Q: What does DFT (LDA) give for RhPt₂ (#164)?
A: The cell volume is 42.77 Å³ and the number of atoms in the cell is 3.

Q: What does rev-vdW-DF2 give for ordered Al₀.₃₇₅Ga₀.₆₂₅N (#25)?
A: The cell volume is 210.1 Å³ and the number of atoms in the cell is 16.

Q: What does MACE-MPA-0 (machine-learned potential) give for TaGa (#123)?
A: The cell volume is 33.47 Å³ and the number of formula units Z is 1.

Task: estimate the DFT (PBEsol) result for KRb₅F₆ (#12).
Answer: cell volume 516.0 Å³ and number of formula units Z 2

Task: estimate the rev-vdW-DF2 result for Sc₂Ge₂Se₅ (#164).
Answer: cell volume 211.3 Å³ and number of atoms in the cell 9

Task: estimate the hybrid DFT (HSE06) result for ZrFeP (#62).
Answer: cell volume (12 atoms) 162.9 Å³ and volume per atom 13.58 Å³

Task: estimate the DFT (PBE) result for L12 Pd₃Sn (#221).
Answer: cell volume 65.92 Å³, number of atoms in the cell 4 and volume per atom 16.48 Å³

Q: What does DFT (PBE) give for wurtzite GaSb?
A: The cell volume is 119.7 Å³ and the number of atoms in the cell is 4.

Q: What does DFT (LDA) give for ZrSPo (#62)?
A: The cell volume is 310.5 Å³, the number of formula units Z is 4 and the volume per atom is 25.87 Å³.

Q: What does optB86b-vdW give for LiMgAuSe₂ (#49)?
A: The cell volume (Z = 2) is 221.0 Å³.

Q: What does DFT (r2SCAN) give for Cd₂Ge₂As₃P (#5)?
A: The cell volume is 392.3 Å³ and the number of atoms in the cell is 16.

Task: estimate the DFT (LDA) result for HfZr3C (Pm-3m).
Answer: cell volume (5 atoms) 92.44 Å³

Q: What does optB88-vdW give for YTi3 (P63/mmc)?
A: The cell volume (8 atoms) is 162.9 Å³.

Q: What does hybrid DFT (HSE06) give for SrCa₃Zr₄N₈ (#12)?
A: The cell volume is 428.5 Å³, the number of formula units Z is 2 and the volume per atom is 13.39 Å³.

Q: What does DFT (r2SCAN) give for In2B2As3Sb (Fmm2)?
A: The cell volume (Z = 4) is 693.1 Å³ and the volume per atom is 21.66 Å³.

Task: estimate the DFT (PBEsol) result for In₂Ga₃AlSb₃As₃ (#8).
Answer: cell volume 655.9 Å³, number of formula units Z 2 and volume per atom 27.33 Å³

Task: estimate the optB88-vdW result for Na₂In (#140).
Answer: cell volume (12 atoms) 380.5 Å³ and volume per atom 31.71 Å³

Q: What does DFT (r2SCAN) give for ScNi₅Al₄ (#123)?
A: The cell volume is 124.6 Å³ and the number of formula units Z is 1.

Q: What does DFT (PBEsol) give for InAl₃As₂Sb₂ (#160)?
A: The cell volume (hexagonal axes) is 654.8 Å³ and the number of formula units Z is 3.

Task: estimate the DFT (r2SCAN) result for Ba₆IrPd₂ (#58).
Answer: cell volume 795.2 Å³, number of atoms in the cell 18 and volume per atom 44.18 Å³

Q: What does CHGNet 0.3.0 (machine-learned potential) give for rock-salt ZnTe (Fm-3m)?
A: The cell volume (8 atoms) is 193.6 Å³ and the volume per atom is 24.20 Å³.

Task: estimate the DFT (PBE) result for InGa₂AlO₆ (#146).
Answer: cell volume (hexagonal axes, 30 atoms) 313.0 Å³

Q: What does MACE-MPA-0 (machine-learned potential) give for Mn3Fe3PdNi (Cmcm)?
A: The cell volume is 408.0 Å³, the number of formula units Z is 4 and the volume per atom is 12.75 Å³.

Task: estimate the DFT (PBEsol) result for MnFe₃N (#221).
Answer: cell volume (5 atoms) 52.79 Å³

Q: What does DFT (LDA) give for Sr₂Rh (#225)?
A: The cell volume (Z = 4) is 350.1 Å³.

Q: What does DFT (PBE) give for CsZr₂F₉ (#150)?
A: The cell volume (12 atoms) is 272.4 Å³.

Task: estimate the r²SCAN+rVV10 result for La₆PSe₃S₂ (#12).
Answer: cell volume 649.4 Å³ and number of atoms in the cell 24

Task: estimate the rev-vdW-DF2 result for SeO₂ (#19).
Answer: cell volume (12 atoms) 173.9 Å³ and volume per atom 14.49 Å³

Q: What does SCAN+rVV10 give for CsZnScF6 (P312)?
A: The cell volume is 163.8 Å³ and the number of formula units Z is 1.

Q: What does DFT (r2SCAN) give for SrMnAl3 (Pm-3m)?
A: The cell volume (5 atoms) is 105.5 Å³ and the volume per atom is 21.11 Å³.

Task: estimate the PET-MAD-S 1.6 (machine-learned potential) result for ordered Sn₀.₅Ge₀.₅O₂ (#30).
Answer: cell volume 126.0 Å³ and number of atoms in the cell 12

Q: What does mBEEF give for La₂PtPdP₂ (#187)?
A: The cell volume is 125.0 Å³ and the number of atoms in the cell is 6.